| Formula | Space group | Case | Method | Remark | CBM effective mass [m₀] |
|---|---|---|---|---|---|
| rhombohedral K4La3NpS8 | R-3m | - | r2SCAN+rVV10 | - | 0.67 |
| α-AgCuPO4 | - | - | r2SCAN | - | 29.00 |
| monoclinic SrAg2GeS2Se2 | C2 | - | r2SCAN | - | 0.24 |
| cubic KLi3U4S12 | Im-3 | - | r2SCAN | - | 7.60 |
| 2H-LiNbS2 | P63/mmc | - | r2SCAN | - | 0.62 |
| weberite-type Ag2CoGaF7 | - | - | r2SCAN+U | - | 0.53 |
| C2N2S | Pbca | +1% biaxial strain in the (100) plane | r2SCAN+D3(BJ) | - | 1.64 |
| ZrSn2S4Se2 | Cm | - | MN15-L | - | 0.69 |
| tetragonal AgCd2GaS4 | I-42m | - | vdW-DF3-opt2 | - | 0.11 |
| orthorhombic tin monoxide (SnO) | Pmn2_1 | - | r2SCAN+rVV10 | - | 0.36 |
| trigonal CaSbAsO6 | P-31m | lattice parameters set to SrSbAsO6 values | r2SCAN | - | 0.49 |
| C6H6BFO2 | P21/c | +2% biaxial strain in the (010) plane, other dimensions held | r2SCAN+D3(BJ) | doubtful | 3.59 |
| K2CaHfS4 | P2/m | - | PBEsol | - | 0.53 |
| C12H15Cl2O4P | P21 | - | r2SCAN+rVV10 | - | 11.00 |
| RbScSeS | Pc | 2 + 2 superlattice | HSE06 | doubtful | 0.72 |
| monoclinic C10H14N2O6 | C2 | - | r2SCAN+rVV10 | - | 5.80 |